Simulation summary

orthorhombic TiSi(110)/monoclinic Zn3Mo2O9(001); r²SCAN+rVV10 with HSE06 band edges (remark: this method failed a lab check: a barrier's change between two metals on one substrate); electron barrier: 1.42 eV; hole barrier: 2.98 eV
Pt3Ga/c-BN(001) interface; r²SCAN with HSE06 band edges (remark: this method failed its lab check); electron barrier: 2.22 eV; hole barrier: 3.56 eV
V3Rh/c-BN(110) interface; r²SCAN with HSE06 band edges (remark: this method failed its lab check); electron barrier: 3.07 eV; hole barrier: 2.71 eV
K/Si(110) interface; r²SCAN with HSE06 band edges; electron barrier: 0.69 eV; hole barrier: 0.43 eV; vs lab value: K on Si: Schottky barrier for electrons 0.73 eV ((111) face, 80 K, n-type Si, polycrystalline metal, UHV cleaved, C-V)
MgCu2-type HfMo2(110)/orthorhombic BiVO4(010); r²SCAN+rVV10 with HSE06 band edges (remark: this method failed a lab check: a barrier's change between two metals on one substrate); electron barrier: 0.359 eV; hole barrier: 3.19 eV
TaN(10-11) [P-62m]/tetragonal SrWO4(001); r²SCAN+rVV10 with HSE06 band edges (remark: this method failed a lab check: a barrier's change between two metals on one substrate); electron barrier: 0.63 eV; hole barrier: 5.32 eV
amorphous Si0.7Y0.3O1.59N0.18 on GaN; r²SCAN with hybrid band edges (remark: a learned potential made the glass; this method failed a lab check: barrier for electrons); electron barrier: 3.25 eV
I4/m Zr5Te4(100) on F-43m ThNiSn(110); r²SCAN+rVV10 with HSE06 band edges (remark: this method failed a lab check: a barrier's change between two metals on one substrate); electron barrier: 0.00452 eV; hole barrier: 0.227 eV
Co on SiGe(110); r²SCAN with HSE06 band edges; electron barrier: 0.81 eV; hole barrier: 0.23 eV
Im-3m Mo(110) on I4/mmm Sm2O2Te(103); r²SCAN+rVV10 with HSE06 band edges (remark: this method failed a lab check: a barrier's change between two metals on one substrate; 4f levels left out); electron barrier: 0.61 eV; hole barrier: 1.42 eV
hexagonal Ru(10-10)/orthorhombic AlGaN2(010) [wurtzite (10-10)], coincidence cell 2; r²SCAN+rVV10 with HSE06 band edges (remark: this method failed a lab check: a barrier's change between two metals on one substrate); electron barrier: 2.28 eV; hole barrier: 2.11 eV
Be on GaP(110); r²SCAN with HSE06 band edges (remark: this method failed a lab check: a barrier's change between two contacts on one III–V crystal; this method failed a lab check: a barrier's change between two nitrides or other such compounds on Si or Ge); electron barrier: 0.91 eV; hole barrier: 1.33 eV
Ag(001)/GaN(10−10) stack; r²SCAN+rVV10 with HSE06 band edges; electron barrier: 1.41 eV; vs lab value: Ag on GaN: Schottky barrier for electrons 0.89 eV ((0001) face, n-type, laterally homogeneous barrier, extrapolated to ideality factor near 1, current-voltage)
Eu on AlSb(001); r²SCAN with HSE06 band edges (remark: this method failed a lab check: a barrier's change between two contacts on one III–V crystal; this method failed a lab check: a barrier's change between two nitrides or other such compounds on Si or Ge); electron barrier: 0.59 eV; hole barrier: 0.98 eV
Fm-3m Ag(110) on Fm-3m Li2S(110), fit 3; r²SCAN+rVV10 with HSE06 band edges (remark: this method failed a lab check: a barrier's change between two metals on one substrate); electron barrier: 1.43 eV; hole barrier: 2.89 eV
hexagonal Hf(0001)/monoclinic BaBiO3(20-1); r²SCAN+rVV10 with HSE06 band edges (remark: this method failed a lab check: a barrier's change between two metals on one substrate); electron barrier: -0.721 eV; hole barrier: 1.31 eV